We ran r2SCAN+rVV10 on CsInS2 (space group C2/c) and found that its unit cell volume is 2015 Å³, its number of atoms in the cell is 64 and its volume per atom is 31.49 Å³.

When Pt6Pb2Si (space group P-62m) is calculated with DFT-r2SCAN, the cell volume V (9 atoms) is 158.1 Å³.